Computed values

At the r2SCAN meta-GGA level, tetragonal NdMg12 in I4/mmm shows a pressure coefficient dω/dp of the highest optical phonon of 11.3 cm-1/GPa, a Grüneisen parameter of the highest-frequency mode of 1.36, a γ_min for phonon modes with ω ≥ 50 cm-1 of 1.0 and a bulk modulus of 41 GPa.